Calculated properties

LaCo2Sn2 in P4/nmm by r²SCAN -> atomic volume 21 Å³ per atom
Al2AmSi2O8 in P-3c1 by r²SCAN -> first-neighbor distance r(Si–O) 1.59 angstrom, first-neighbor distance r(Al–O) 1.70 angstrom, first-neighbor distance r(Am–O) 2.64 angstrom
Hf2ZrIr2CuAl3 in Amm2 by r²SCAN -> worst-axis resistivity scaling figure of merit ρ0 × λ 123 ×10⁻¹⁶ Ω m²
Y3Zr3SbAs5 in Cm by r²SCAN -> mean bond length at the Sb site for 6-fold coordination 2.955 angstrom, mean bond length at the As site for 6-fold coordination 2.827 angstrom